Simulation summary

V(C4O4)F·2H2O (P21/c) by r2SCAN+U+rVV10 → highest spin moment in any atom-centred sphere 1.50 Bohr magnetons, energy of the lowest competing magnetic order relative to the lowest altermagnetic order -19 meV per magnetic atom
AlBa$_{2}$Cu$_{2}$ (#71) by DFT (r2SCAN) → mean Bader atomic volume of barium 30.9 Å3, mean Bader atomic volume of copper 28.0 Å3, mean Bader atomic volume of aluminum 23.6 Å3
Co$_{2}$NiPd (#129) by DFT (LDA) → elastic stiffness coefficient c$_{13}$ 203.6 GPa, elastic stiffness coefficient c$_{33}$ 326.6 GPa, elastic stiffness coefficient c$_{44}$ 147.0 GPa, maximum atom-resolved spin moment 1.777 Bohr magnetons, orbital part of the moment on the most strongly magnetic element 0.078 Bohr magnetons, Poisson's ratio (Voigt–Reuss–Hill average) 0.305
Co2Ni3 (R-3m) by DFT (r2SCAN) → unscreened Drude ħω_p 7.25 eV, lowest of the three principal unscreened plasma energies 6.22 eV, lowest plasmon frequency 11.71 eV, Q$_{LSP}$ (−ε′/ε″) at 633 nm 0.53, solar absorptance at zero transmittance 27 %, visible light transmission (VLT) through a 10 nm film 19 %
MgPd$_{2}$Y (#123) by DFT (r2SCAN) → absorptive part of the interband relative permittivity at 0.5 eV 53, absorptive part of the interband relative permittivity at 0.75 eV 44, absorptive part of the interband relative permittivity at 1 eV 22, absorptive part of the interband relative permittivity at 1.25 eV 16, absorptive part of the interband relative permittivity at 1.5 eV 12, absorptive part of the interband relative permittivity at 2 eV 8.8
Ag$_{2}$AlInTe$_{4}$ (#82), (001) face, terminated by half a layer of AgIn, with 2 Te beneath, from the bulk band edges by r2SCAN+rVV10 → surface ionization energy 5.6 eV
In$_{2}$Se$_{4}$Yb (#66) by r2SCAN with spin–orbit coupling (remark: The undoped crystal's own electrons and holes change the coefficient by 10 μV/K or more up to 10²¹ per cm³ at 300 K, up to 10²¹ at 600 K and up to 10²¹ at 900 K, and the second set's often at heavier doping and lower temperature too. Those values, of which some even have their sign reversed, hang on the overlap, and on giving electrons and holes the same relaxation time. r2SCAN can close a real gap. HSE06 gives these bands a gap of 0.88 eV; The holes are so heavy that they may hop rather than move in bands, which the calculation assumes) → relaxation-time-normalized electrical conductivity of the undoped crystal at 300 K 18 ×10¹⁸ per Ω m s, relaxation-time-normalized electrical conductivity of the undoped crystal at 600 K 34 ×10¹⁸ per Ω m s, relaxation-time-normalized electrical conductivity of the undoped crystal at 900 K 43 ×10¹⁸ per Ω m s
Ru3Sn7 (Im-3m), Zn substituting for Sn (7-fold site), 1 in 28 by DFT (r2SCAN) → lattice parameter a 9.384 Å, average distance from the dopant site to its 7 nearest neighbors 2.808 Å, atomic volume change ΔΩ/Ω$_{0}$ -0.677 %
YCuGa (C2/m) by DFT (r2SCAN) → reflectivity at 450 nm 39 %, reflectivity at 550 nm 49 %, reflectivity at 633 nm 55 %, reflectivity at 650 nm 56 %
AgAuCaSr (#38) by DFT-PBEsol → lowest zone-center optical phonon frequency (negative if imaginary) 69.85 1/cm, total EPC strength λ 0.254, electron mean free path at 300 K 11.79 nm
Au$_{3}$NbSe$_{2}$Te$_{2}$ (#35) by HSE06 with spin–orbit coupling → relaxation-time-normalized electrical conductivity of the undoped crystal at 900 K 0.00085 ×10¹⁸ per Ω m s
Al$_{2}$LiNaTe$_{4}$ (#82) by r2SCAN+rVV10 → Na phonon band center 157 1/cm, Li phonon band center 249 1/cm, Al phonon band center 284 1/cm, Te phonon band center 93 1/cm
Mg$_{2}$Rh$_{3}$V (#123) by DFT (r2SCAN) → magnetization M 0.0 μB/atom
In$_{2}$Mg$_{3}$Se$_{6}$ (#146), (11$\bar{2}$0) face, terminated by Se (out of MgSe), with Mg$_{2}$Se (out of Mg$_{2}$Se$_{2}$) and In$_{2}$Se$_{3}$ beneath, from the bulk band edges by hybrid DFT (HSE06) → surface ionization energy 6.3 eV
BaNd$_{2}$O$_{5}$Zn (#140) by DFT (r2SCAN) → bulk modulus B$_{0}$ 129 GPa
Br$_{4}$Cl$_{2}$Rb$_{2}$Sn (#12) by mTASK (remark: doubtful) → harmonic mean of the directional hole effective masses 1.399 m0
CsAu(110) [Pm$\bar{3}$m] covered by Cr$_{2}$AlC(0001) [P6$_{3}$/mmc] by r2SCAN+rVV10 with HSE06 band edges (remark: this method failed a lab check: a barrier's change between two metals on one substrate) → n-type barrier height -0.08 eV, p-type barrier height 1.15 eV
FeMnNi$_{6}$ (#123) by DFT (r2SCAN) → number of 3d electrons per manganese atom in filled states 5.7, centroid of the occupied Mn 3d PDOS (E$_{F}$ = 0) -2.65 eV, number of 3d electrons per iron atom in filled states 6.6, centroid of the occupied Fe 3d PDOS (E$_{F}$ = 0) -3.68 eV, number of 3d electrons per nickel atom in filled states 8.8, centroid of the occupied Ni 3d PDOS (E$_{F}$ = 0) -2.34 eV
barium metatantalate (#162) by DFT (r2SCAN) → lowest zone-center optical phonon frequency (negative if imaginary) 19.28 1/cm, mean high-frequency relative permittivity 3.700, n$_{∞}$ (orientational average) 1.924, birefringence (n$_{e}$ − n$_{o}$) -0.241
Ag$_{2}$Br$_{8}$NbRb (#2) by r2SCAN+rVV10 → EFG tensor eigenvalue V$_{zz}$ for Nb 3.63 ×10²¹ V/m², EFG asymmetry (Nb) 0.41, unsigned quadrupole coupling constant (QCC) of Nb 28.1 MHz, Nb NQR frequency ν$_{NQR}$ (highest line) 4.61 MHz
Cl$_{5}$PrRb$_{2}$ (#62), at 300 K by r2SCAN+rVV10 → lattice thermal conductivity 0.71 W/m-K, isotopically pure κ$_{ph}$ 0.72 W/m-K, lattice thermal conductivity at a grain size of 100 nm 0.62 W/m-K, lattice component of thermal diffusivity 0.52 mm²/s, volumetric specific heat at constant volume 1.36 MJ/(m³ K), mode-heat-capacity-weighted average anharmonic linewidth as a percentage of frequency 4.4
CaPtGe2 (Cmcm) by DFT (r2SCAN) → plasma frequency ω$_{p}$ 4.87 eV, rms Fermi velocity ⟨v_F²⟩^(1/2) 7.01 ×10⁵ m/s, resistivity–mean free path product (ρλ) 15.3 ×10⁻¹⁶ Ω m², lowest Drude plasma frequency 3.12 eV, maximum Drude plasma frequency 5.82 eV, ρλ along the most favorable axis 10.5 ×10⁻¹⁶ Ω m²
Mn2P3O10 (P-1) by r2SCAN+U → effective hole mass 16° away from the [11$\bar{1}$] direction 3.5 m0, effective hole mass 23° away from the [1$\bar{1}$1] direction 9.6 m0, effective hole mass 16° away from the [1$\bar{1}$$\bar{1}$] direction 27 m0
BaCu$_{2}$S$_{4}$Si (#23) by r2SCAN with spin–orbit coupling → relaxation-time-normalized electrical conductivity of the undoped crystal at 900 K 0.00080 ×10¹⁸ per Ω m s
LaMnIn5 (P4/mmm), -1% biaxial strain in the (100) plane by rMS-RPBEl → density of states within about 0.2 eV of the Fermi energy 0.537 states/eV per atom, spin polarisation of the electronic states near the Fermi level -18.86 %, maximum atom-resolved spin moment 3.321 Bohr magnetons
As4O2SeS3 (Cm) by SevenNet-0+D3(BJ) (machine-learned potential) → formation energy per atom -0.4 eV per atom
ZnMo2O7 (P21), holes by r2SCAN with spin–orbit coupling → thermopower at 300 K for a doping level of 1e+18 cm⁻³ 716 μV K⁻¹, thermopower at 300 K for a doping level of 1e+19 cm⁻³ 518 μV K⁻¹, thermopower at 300 K for a doping level of 1e+20 cm⁻³ 323 μV K⁻¹, thermopower at 300 K for a doping level of 1e+21 cm⁻³ 150 μV K⁻¹
Fe$_{2}$O$_{16}$P$_{5}$ (#13) by r2SCAN+U → density of states at the Fermi level 0.21 per eV per atom
Al$_{4}$AsGaN$_{4}$ (#119), +3% uniaxial strain along [001] by PET-MAD-S 1.6 (machine-learned potential) → volume 13 Å3/atom
HoTm2YN4 (P2/m) by r2SCAN shifted to the HSE06 gap → zero-frequency electronic refractive index 2.95, ε$_{inf}$ 8.70, index of refraction at 589 nm 3.01, long-wavelength birefringence 0.003, double refraction for 589 nm light 0.008, E$_{onset}$ (direct absorption, α = 1/μm) 1.40 eV
AgSe$_{3}$SrY (#63) by DFT (r2SCAN) → lowest zone-center optical phonon frequency (negative if imaginary) 41.04 1/cm
Mn2Rh3Sb (P-3m1) by DFT (r2SCAN) → bulk modulus B$_{0}$ 187 GPa